Simulation summary

Formula & Space group & Theory & Result \\
\hline
Ca2VO4 & P42/ncm & DFT-HSE06 & total magnetic moment per formula unit 0.00 μB \\
Lu3Hg5Tl & P63/mcm & DFT-r2SCAN & net magnetic moment 0.00 μB/formula unit \\